{"formula": "CoAg₂Al₂", "sg": "R3m", "xc": "r²SCAN+rVV10", "remark": "another spin order may be lower", "magnetic moment [μB per formula unit]": 1.61}
{"formula": "PdNi₅", "sg": "P-6m2", "xc": "DFT-LDA", "remark": "another spin order may be lower", "net moment [μB/formula unit]": 3.36}